First-principles data

yuanjiangite (AuSn) (ε_[0001] = +0.5%, uniaxial) was studied in GAM, where its min. optical phonon freq. at Γ (imag. as negative) equals 49.09 cm⁻¹.